First-principles data

| crystal | space group | functional | unit cell volume [Å³] | number of formula units Z |
|---|---|---|---|---|
| Cr3MnGaAl | P4mm | PET-OMat-S (machine-learned potential) | 74.15 | 1 |